DFT results

RPBE against the same mixture predicts that Zr2CuSb3 (space group P-4m2) (compare: mixture) has a RPBE energy relative to the mixture of competing phases of 48 meV per atom.
r²SCAN+rVV10 predicts that ReTe2W (space group Cm) has a ρ of 9.87 g/cm^3, a formation energy with respect to competing phases of 59 meV per atom, a cohesive energy of the solid of 5.42 eV per atom and a DOS at E_F of 0.19 per eV per atom.